Simulation summary

melt-quenched amorphous Hf–Si–O–N (26.3 at.% Hf, 8.8 at.% Si, 54.5 at.% O and 10.4 at.% N) / r²SCAN+rVV10 (remark: a learned potential made the glass; this method failed its lab check; its conductivities tend to be low) / Allen–Feldman thermal conductivity κAF at T = 100 K: 0.356 W/(m·K) / Allen–Feldman thermal conductivity κAF at T = 150 K: 0.485 W/(m·K) / Allen–Feldman thermal conductivity κAF at T = 200 K: 0.585 W/(m·K) / Allen–Feldman thermal conductivity κAF at T = 250 K: 0.661 W/(m·K) / Allen–Feldman thermal conductivity κAF at T = 400 K: 0.791 W/(m·K) / Allen–Feldman thermal conductivity κAF at T = 500 K: 0.833 W/(m·K)
Ca1 Ge4 O9 [C2, No. 5], -1% isotropic strain within the (010) plane / HSE06 hybrid DFT / theoretical band gap: 5.3 eV
As3 Ge2 Mg2 P1 [C2, No. 5], (110) surface, terminated by a half-occupied layer of As over Mg, from the bulk band edges / r2SCAN meta-GGA / CBM depth below vacuum: 3.4 eV
rhenium trichloride (ReCl3) [R-3m, No. 166] / r²SCAN+rVV10 / Pugh ratio (K/G): 1.82 / longitudinal speed of sound: 2.37 km s⁻¹ / sound velocity vT (shear mode): 1.34 km s⁻¹ / average sound velocity: 1.49 km s⁻¹ / Debye temp.: 151 K / κ_min: 0.32 W/(m·K)
F9 O1 P1 [R3, No. 146] / r²SCAN+rVV10 / total magnetic moment per atom: 0.0 μB per atom
Ni1 O7 P2 Zn1 [P21/c, No. 14] / r²SCAN+U / O 2p electron count per atom (filled states): 5.1 / DOS-weighted average of E − E_VBM over occupied O 2p states: -3.33 eV
CaBe2P2 (calcium beryllium phosphide) [P-3m1, No. 164] / r2SCAN meta-GGA / Fröhlich polaron constant α of conduction electrons: 0.667 / electron polaron binding energy Ep: 34 meV / effective mass of the electron polaron: 0.55 m₀ / hole–LO-phonon Fröhlich coupling αh: 0.456 / hole polaron binding energy: 23 meV / m_pol (holes): 0.40 m₀
LaCuSi [P63/mmc] / HSE06 + spin-orbit coupling / intrinsic electrical conductivity in the a direction divided by the relaxation time at room temperature: 190 ×10¹⁸ per Ω m s / intrinsic electrical conductivity in the a direction divided by the relaxation time at 600 K: 180 ×10¹⁸ per Ω m s / intrinsic electrical conductivity in the a direction divided by the relaxation time at 900 K: 180 ×10¹⁸ per Ω m s / intrinsic electrical conductivity in the c direction divided by the relaxation time at room temperature: 46 ×10¹⁸ per Ω m s / intrinsic electrical conductivity in the c direction divided by the relaxation time at 600 K: 44 ×10¹⁸ per Ω m s / intrinsic electrical conductivity in the c direction divided by the relaxation time at 900 K: 43 ×10¹⁸ per Ω m s
Sc-Ag-Ga compound Sc8AgGa2 [C2/m, No. 12] / r2SCAN meta-GGA / elastic shear modulus: 28.3 GPa / Young's modulus of elasticity: 74.3 GPa / ν: 0.31 / ρ_calc: 4.14 g/cm3 / bulk modulus B: 65.0 GPa / elastic anisotropy index Aᵁ: 1.7
Fe-Ni-Pt compound FeNi4Pt [C2/m, No. 12] / r2SCAN meta-GGA / worst-axis ρ0λ: 10.7 ×10⁻¹⁶ Ω m² / degree of spin polarization of the current: 62 %
DyMoO3 (dysprosium molybdenum oxide) [Pnma, No. 62], temperature: 300 / r²SCAN+U (remark: without scattering by spins) / lattice thermal conductivity along the most conductive direction at room temperature (BTE, r2SCAN+U): 1.91 W/(m·K) / orientation-averaged κph at room temperature with all elements monoisotopic (Boltzmann transport, r2SCAN with a Hubbard U correction): 1.75 W/(m·K) / κL along a at room temperature (BTE, r2SCAN+U): 1.45 W/(m·K) / b-axis κL at room temperature from the phonon BTE with r2SCAN+U: 1.84 W/(m·K) / phonon thermal conductivity in the c direction at room temperature from the BTE with r2SCAN+U force constants: 1.91 W/(m·K)
As1 Ca4 N1 Se1 [I4mm, No. 107] / r2SCAN meta-GGA / enthalpy of formation: -1.6 eV per atom
Pd-Pt-Sn compound Pd4Pt3Sn [C2/m, No. 12] / r2SCAN meta-GGA / enthalpy of formation: -0.2 eV per atom
rhombohedral Pt2Te3(0001)/trigonal Li2ZrF6(10-10) interface / r²SCAN+rVV10 / shortest nearest-neighbor distance across the interface: 3.30 Å / interface dipole: 0.240 eV
N2 Se1 Zr2 [P63/mmc, No. 194], n-type carriers / r²SCAN + spin-orbit coupling (remark: The undoped crystal's own electrons and holes change the coefficient by 10 μV/K or more up to 10¹⁹ per cm³ at 900 K, and the second set's often at heavier doping and lower temperature too. Those values hang on the gap, and on giving electrons and holes the same relaxation time. r2SCAN usually makes a gap too narrow) / peak thermoelectric power factor per relaxation time at room temperature: 6.0 ×10¹⁰ W/(m K² s) / peak thermoelectric power factor per relaxation time at 600 K: 16 ×10¹⁰ W/(m K² s) / peak thermoelectric power factor per relaxation time at 900 K: 29 ×10¹⁰ W/(m K² s)
Mn2InTaO6 (manganese indium tantalum oxide) [R3, No. 146] / r²SCANh / largest site-resolved magnetic moment: 4.19 μ_B / saturation magnetic polarisation Js: 0.00 T / energy advantage of parallel spin alignment over the best alternative arrangement: -27 meV per magnetic atom